Computed values

1. SiO2(amorphous)/HfO2(largely crystalline) with a layer of GdO_x containing 10.9×10¹⁴ cations/cm²: r2SCAN with HSE06's opening (remark: a learned potential made the glass; this method failed its lab check; 4f levels left out) theoretical bandgap (slab calculation) 4.870 eV